First-principles data

| compound | symmetry | theory | result |
|---|---|---|---|
| tetragonal AgZr$_{2}$Sn | I4/mmm | DFT-r2SCAN | unit-cell volume 167.0 Å³; number of formula units Z 2 |
| monoclinic K$_{4}$Sn$_{9}$ | P2$_{1}$/c | DFT-r2SCAN | unit-cell volume 2012 Å³; number of atoms in the cell 52; volume per atom 38.70 Å³ |
| Cs5CuSb2 | R-3m | DFT (LDA) | unit-cell volume (hexagonal axes) 955.1 Å³; number of formula units Z 3; volume per atom 39.79 Å³ |
| tetragonal In$_{3}$B$_{2}$Sb$_{5}$ | I-4m2 | DFT-PBEsol | unit-cell volume (20 atoms) 541.3 Å³; volume per atom 27.07 Å³ |
| cubic V$_{4}$MnMo$_{3}$ | Im-3m | DFT-r2SCAN | unit-cell volume 219.5 Å³; number of formula units Z 2 |
| trigonal Si$_{2}$GeSn | P3m1 | DFT-r2SCAN | unit-cell volume 96.95 Å³; number of atoms in the cell 4 |
| fcc Ca | Fm-3m | vdW-DF2 | unit-cell volume 165.0 Å³; number of atoms in the cell 4; volume per atom 41.24 Å³ |
| monoclinic MoWFe$_{2}$As$_{4}$ | Pm | DFT-PBEsol | unit-cell volume 118.8 Å³; number of atoms in the cell 8 |
| orthorhombic dipotassium peroxide | Cmce | DFT-PBEsol | unit-cell volume (16 atoms) 297.6 Å³ |
| tetragonal TcTe$_{2}$O$_{6}$ | I4cm | DFT-HSE06 | unit-cell volume 541.1 Å³; number of formula units Z 4 |
| Mg2NCl | R-3m | DFT-r2SCAN | unit-cell volume (hexagonal axes) 166.5 Å³; number of formula units Z 3; volume per atom 13.87 Å³ |
| rocksalt lead polonide | - | PET-MAD-S 1.6 (machine-learned potential) | unit-cell volume 296.3 Å³; number of formula units Z 4 |
| Zr24O7N20 | P-31m | DFT-r2SCAN | unit-cell volume (Z = 1) 618.6 Å³ |
| ZrGaGe | Cmcm | DFT-r2SCAN | unit-cell volume (Z = 4) 218.2 Å³; volume per atom 18.18 Å³ |
| 10H-zinc(II) sulfide | P6$_{3}$mc | DFT-PBEsol | unit-cell volume 384.8 Å³; number of formula units Z 10 |
| Mn24ClF47 | P1 | r2SCAN+U | unit-cell volume 941.8 Å³; number of atoms in the cell 72; volume per atom 13.08 Å³ |
| tetragonal SrMg$_{2}$Si$_{2}$ | I4/mmm | DFT-PBEsol | unit-cell volume 221.0 Å³; number of atoms in the cell 10 |
| hexagonal Bi$_{2}$Ge$_{3}$O$_{9}$ | P6$_{3}$/m | DFT-r2SCAN | unit-cell volume 420.6 Å³; number of formula units Z 2; volume per atom 15.02 Å³ |
| orthorhombic Tl$_{3}$CoBr$_{6}$ | Cmc2$_{1}$ | r2SCAN+U+rVV10 | unit-cell volume 1346 Å³; number of formula units Z 4 |
| tetragonal CaNi$_{2}$Ga$_{2}$ | P4/nmm | PET-OMat-S (machine-learned potential) | unit-cell volume (Z = 2) 168.8 Å³ |
| SrCaO2 | I41/amd | rigid-ion Morse (force field) | unit-cell volume 244.7 Å³; number of formula units Z 4 |
| tetragonal Ni$_{2}$RuGa$_{3}$ | P4/mmm | DFT-r2SCAN | unit-cell volume 75.06 Å³; number of atoms in the cell 6 |
| cubic Sr$_{2}$TiSnO$_{6}$ | Fm-3m | DFT-r2SCAN | unit-cell volume (Z = 4) 508.5 Å³ |
| cubic Ca$_{4}$Ni | Pm-3m | DFT (LDA) | unit-cell volume (5 atoms) 156.8 Å³; volume per atom 31.35 Å³ |